Simulation summary

According to DFT (r2SCAN), CuGa3As2Te2 (space group C2) has an E_f of -0.36 eV per atom.
At the DFT (r2SCAN) level, Ti5Al11 (space group P4mm) shows an E_f of -0.45 eV per atom.
According to revPBE, orthorhombic Re3B (rhenium boride) (space group #63) has an E_f of -0.20 eV per atom.
At the DFT (r2SCAN) level, hexagonal BaAlSi (barium aluminum silicide) (space group #187) shows an E_f of -0.47 eV per atom.
At the r2SCAN+D4 level, LuFe2O4 (space group R-3m) shows an E_f of -2.41 eV per atom.
At the r2SCAN+rVV10 level, triclinic C11H14ClN3O2S (space group #2) shows an E_f of -0.26 eV per atom.
At the DFT (r2SCAN) level, rhombohedral Ge7Si4Sn3 (space group #160) (R3m ordering, 14% unlike pairs) shows an E_f of 0.09 eV per atom.
At the DFT (r2SCAN) level, cubic NdNiSb (neodymium nickel antimonide) (space group #216) shows an E_f of -0.94 eV per atom.
According to vdW-DF3-opt2, type-I clathrate Ba4Cu3Ge20 has an E_f of -0.32 eV per atom.
According to DFT (r2SCAN), rhombohedral Pt-Ag compound Pt3Ag4 (space group #166) has an E_f of -0.07 eV per atom.
At the r2SCAN+rVV10 level, monoclinic C14H12BrNO2 (space group #7) shows an E_f of -0.11 eV per atom.
According to DFT (r2SCAN), trigonal MgNbO6Te (space group #163) has an E_f of -2.05 eV per atom.
At the r2SCAN-L level, monoclinic SrCa2PbTe4 (strontium calcium lead telluride) (space group #10) shows an E_f of -1.53 eV per atom.
At the DFT (PBEsol) level, InGa5Sb6 (space group P3m1) shows an E_f of -0.10 eV per atom.
According to DFT (PBEsol), RbLiPdF6 (space group P312) has an E_f of -2.11 eV per atom.
According to DFT (r2SCAN), orthorhombic GeSi3Ti2 (space group #38) has an E_f of -0.50 eV per atom.
At the r2SCAN+U+rVV10 level, ZnNi9O10 (space group P-1) shows an E_f of -1.27 eV per atom.
According to hybrid DFT (HSE06), hexagonal C2PSbSc4 (space group #187) has an E_f of -0.96 eV per atom.
According to r2SCAN+rVV10, monoclinic Bi2AuSe2 (bismuth gold selenide) (space group #11) has an E_f of -0.18 eV per atom.
At the hybrid DFT (HSE06) level, tetragonal Y-Hf-Cu compound YHfCu2 (space group #123) (remark: doubtful: it includes the strain energy of another functional's geometry) shows an E_f of -0.12 eV per atom.
According to BLYP, AgAuCdSiS4 (space group I-4) has an E_f of -0.41 eV per atom.
According to r2SCAN+rVV10, trigonal PtRh2Te6 (platinum rhodium telluride) (space group #162) has an E_f of -0.46 eV per atom.
According to r2SCAN+rVV10, defect chalcopyrite zinc indium telluride has an E_f of -0.47 eV per atom.
According to r2SCAN+D3(BJ), monoclinic NbSe4TaTe4Zr2 (space group #12) has an E_f of -1.01 eV per atom.